Computed values

Fr2RbH3 (I4/mmm), -3% biaxial strain in the (100) plane / SG4 / softest optical mode frequency at q = 0 (negative if unstable) 22.35 cm⁻¹
ScZnCoGa (F-43m) / HSE06 / softest optical mode frequency at q = 0 (negative if unstable) 80.16 cm⁻¹